Simulation summary

crystal, symmetry, functional, volume of the conventional unit cell (Z = 1) [Å³], volume per atom [Å³]
scandium gallium nitride (Sc₂GaN₃), "P3̄m1, No. 164", LAK, 65.95, 10.99